With DFT (r2SCAN), we obtain for Th2Al3Si in Pmm2 a bulk modulus of 96 GPa.

Calculations on monoclinic Cs4Pr6OsI13 in C2/m with r2SCAN+rVV10 yield a bulk modulus of 18 GPa.

With DFT (r2SCAN), we obtain for MgCu2Sn in P63/mmc a bulk modulus of 89 GPa.

Calculations on orthorhombic ZrV3Co2 in Fmm2 with hybrid DFT (HSE06) yield a bulk modulus of 195 GPa.

Calculations on NbFe2Co8 in C2/m with PET-OMat-S (machine-learned potential) yield a bulk modulus of 175 GPa.

With r2SCAN+D3(BJ), we obtain for rhombohedral Hf2PtS6 in R-3 (fixed Hf2PtSe6 cell) a bulk modulus of 15 GPa.

With DFT-LDA, we obtain for PbPtWO6 in P312 a bulk modulus of 110 GPa.

With DFT (r2SCAN), we obtain for orthorhombic Ru5Si3 in Pbam a bulk modulus of 268 GPa.